Calculated properties

Q: What does r2SCAN give for the Mössbauer signal from 119Sn nuclei in orthorhombic V₁₂CrSn₃ (space group Pmmm)?
A: The average Mössbauer isomer shift (IS) referenced to CaSnO₃ or SnO₂ is 1.46 mm/s.

Q: What does r2SCAN give for Bi2Cu(SeO3)4 (space group P21/c)?
A: The volumetric mass density is 5.56 g/cm³, the E_hull (compound itself excluded from the hull) is -3 meV atom⁻¹ and the crystal binding energy relative to isolated atoms is 3.76 eV per atom.

Task: estimate the GW (G0W0 from r2SCAN) result for rhombohedral Ca₃Sn₂GeF₁₈ (space group R32).
Answer: calculated band gap Eg 10.2 eV

Task: estimate the optB86b-vdW result for perovskite lanthanum rhodate.
Answer: E_f -2.3 eV per atom

Q: What does HSE06 give for monoclinic FeAsTe (space group P2₁/c)?
A: The mean separation ⟨d⟩ between arsenic and its 3 closest neighbors is 2.328 Å.

Task: estimate the HSE06 result for cubic Ca₄Fe (space group Pm-3m).
Answer: lowest Γ-point phonon frequency excluding acoustic modes (imaginary reported as negative) 49.47 cm^-1

Q: What does r2SCAN+rVV10 give for tetragonal Pb₂F₃ (space group P4/nmm)?
A: The magnetization M is 0.0 Bohr magnetons per atom.

Task: estimate the PBEsol result for tetragonal KNaSe (space group P4/nmm).
Answer: static dielectric constant 9

Q: What does r2SCAN give for CsVO(SO4)2 (space group P21/c)?
A: The C11 is 35.8 GPa, the C12 is 9.8 GPa, the C13 is 16.7 GPa, the C22 is 46.3 GPa, the C23 is 20.8 GPa and the C33 is 49.5 GPa.

Q: What does r2SCAN give for the (001) surface of Fe7Ir (space group P4/mmm) (ending in 2 Fe over 2 Fe and FeIr and, on the other side, ending in 2 Fe over FeIr)?
A: The γ_avg is 2.53 J/m2 and the mean direction-averaged surface stress (tensile positive) is 1.8 N/m.

Q: What does r2SCAN give for Na3LiPb2O6 (space group C2/m)?
A: The hull distance is 0.0 meV atom⁻¹, the crystal binding energy relative to isolated atoms is 3.81 eV per atom, the volumetric mass density is 6.51 g/cm³ and the spin-orbit-corrected formation energy per atom is -1.478 eV per atom.

Task: estimate the r2SCAN+rVV10 result for cubic Co₇Ag (space group Fm-3m).
Answer: E_f 0.2 eV per atom

Q: What does the study of a defect in DD-RSH-CAM (in r2SCAN+rVV10's lattice) give for interstitial O in CdZn3Te4 (space group P-43m)?
A: The acceptor charge transition level (CTL) of the defect above EV in DD-RSH-CAM is 1.35 eV and the min(ET − EV, EC − ET) for the deepest defect level in DD-RSH-CAM is 1.14 eV.

Task: estimate the HSE06 result for O on C's site next to interstitial O in 4H-SiC (space group P63mc) (remark: shallow levels aren't counted).
Answer: highest stable charge state 2 e and minimum stable charge 0 e

Task: estimate the r2SCAN result for tetragonal Sr₂CaAg₄Zn₃ (space group P-4m2).
Answer: Ag 4d orbital occupancy per atom 9.9, occupied Ag 4d band centre relative to EF -5.10 eV, Zn 3d orbital occupancy per atom 10 and occupied Zn 3d band centre relative to EF -7.43 eV

Q: What does r2SCAN give for trigonal SrAl₂Ge₂ (space group P-3m1)?
A: The magnetization M is 0.0 Bohr magnetons per atom.

Task: estimate the rigid-ion Morse (force field) result for orthorhombic Ba₂CoO₃ (space group Immm) (remark: doubtful: it relaxed to a cell whose proportions differ from the given one's by over 8%).
Answer: compression modulus 68 GPa

Q: What does r2SCAN give for Cu12Sb3AsS16 (space group Amm2)?
A: The average Bader charge of Cu is 0.56 e, the average Bader charge of Sb is 1.45 e, the average Bader charge of As is 0.97 e and the average Bader charge of S is -0.75 e.

Task: estimate the r2SCAN result for orthorhombic Y₃GaO (space group Cmcm).
Answer: magnetization M 0.0 Bohr magnetons per atom

Task: estimate the r2SCAN+D3(BJ)-ATM result for phosphorus incorporated on the oxygen sublattice (P_O) (site 2 of 4) in orthorhombic scandium tantalate (ScTaO₄) (space group Pmn2₁) (1 out of 16).
Answer: M_tot per cell 1 μB and maximum spin magnetic moment on a single atom 0.499 μB

Task: estimate the r2SCAN result for tetragonal Ca₂ScNi₇P₃ (space group I-4m2).
Answer: reflectivity for light of wavelength 450 nm 48 %, reflectivity for light of wavelength 550 nm 49 %, reflectivity for light of wavelength 633 nm 54 % and reflectivity for light of wavelength 650 nm 56 %

Task: estimate the r2SCAN result for tetragonal LiZn₂InS₄ (space group I-42m).
Answer: density-of-states mass of conduction electrons 0.26 m_0, NC (300 K) 3.3e+18 per cm³, gap to the next-higher conduction band 1.22 eV, mh* 0.94 m_0, valence-band density-of-states effective mass 2.5 m_0 and Nv at room temperature 1e+20 per cm³

Task: estimate the r2SCAN+U result for Ba3Fe2ScO8 (space group P2/c).
Answer: magnetization M 0.6 Bohr magnetons per atom

Task: estimate the PBEsol result for a (112)-oriented orthorhombic CaNiIn₄ surface (space group Cmcm) (spin polarization neglected).
Answer: work function φ 4.0 eV